Computed values

Compound  Space group  Method  Result
Nb₄B₃C₂  Cmcm, No. 63  DFT (r2SCAN)  niobium phonon band centre 216 cm^-1; boron phonon band centre 598 cm^-1; carbon phonon band centre 584 cm^-1
V₃Fe₃Al₂  R3m, No. 160  DFT (r2SCAN)  shear elastic modulus 125 GPa; Young's modulus of elasticity 305 GPa; ν 0.22; ρ_calc 6.43 g/cm^3; bulk modulus B 181 GPa; A^U 0.02